* Ga2Al3N5 (I4/mmm, tetragonal), pressurized to 6 GPa: r2SCAN meta-GGA ΔV/V_0 -2.140 %
* Chevrel-phase Mo3S4, pressurized to 9 GPa: r2SCAN meta-GGA ΔV/V_0 -9.145 %
* Pd2Se3 (R-3m, rhombohedral), pressurized to 2 GPa: r²SCAN+rVV10 ΔV/V_0 -2.260 %
* Ag2MgSiO4 (I-4, tetragonal), pressurized to 2 GPa: HSE06 hybrid DFT ΔV/V_0 -1.776 %